Simulation summary

formula, symmetry, functional, unit-cell volume [Å³], number of formula units Z, volume per atom [Å³]
Pu2H2IBr3, P3m1, r2SCAN+rVV10, 195.8, 1, 24.48